Simulation summary

Formula & Symmetry & Method & Result \\
\hline
Cu2SnS3 & Cmc2_1 & r²SCAN & states at the Fermi level per eV per atom of its element (Cu 3d) 0.005; states at the Fermi level per eV per atom of its element (Sn 5s) 0.00; states at the Fermi level per eV per atom of its element (Sn 5p) 0.00; states at the Fermi level per eV per atom of its element (S 3p) 0.003 \\
Hf2AgC & Cmcm & r²SCAN & states at the Fermi level per eV per atom of its element (Hf 5d) 0.73; states at the Fermi level per eV per atom of its element (Ag 4d) 0.052; states at the Fermi level per eV per atom of its element (C 2p) 0.091 \\
V5Cr3 & P4/mmm & r²SCAN & states at the Fermi level per eV per atom of its element (V 3d) 0.91; states at the Fermi level per eV per atom of its element (Cr 3d) 0.72 \\
Ni2PdB & Cmcm & r²SCAN & states at the Fermi level per eV per atom of its element (Ni 3d) 0.74; states at the Fermi level per eV per atom of its element (Pd 4d) 0.35; states at the Fermi level per eV per atom of its element (B 2p) 0.27 \\